Computed values

MPB, on r²SCAN with the gap of HSE06 predicts that Sn₃Ge₅Si₂O₂₀ (Cmm2) has a shortest wavelength at which a waveguide's dispersion is anomalous of 522 nm.

MPB, on r²SCAN+rVV10 with the gap of HSE06 gives zinc-blende GaAs a shortest wavelength at which a waveguide's dispersion is anomalous of 981 nm.